First-principles data

CuPt [P4/mmm] | PW91 (remark: doubtful) | near-Fermi-level density of states (DOS, window half-width ≈ 0.4 eV) 0.826 states/eV per atom
D019 ZrNi3, Hf atom occupying a Zr lattice site (Hf_Zr), with 16.7% hafnium | AM05 | near-Fermi-level density of states (DOS, window half-width ≈ 0.4 eV) 0.353 states/eV per atom